First-principles data

Crystal	Symmetry	Theory	Remark	Formation energy [eV/atom]
Hf3Sn	#223	OFR2	-	-0.2
CaTiIrAl	#93	optB88-vdW	doubtful: it includes the strain energy of another functional's geometry	-0.4
Rb2ZrF6	#164	optB86b-vdW	-	-3.6
Ba2YVO6	#225	r2SCAN	-	-3.2
BaCaAsH	#186	r2SCAN+rVV10	-	-1.1
W3PoTe12O48	P-1	r2SCANh	-	-1.1
Li2La2PdPt3O8	#25	r2SCAN	-	-1.9
Tl3PoF	#221	PBEsol	-	-0.7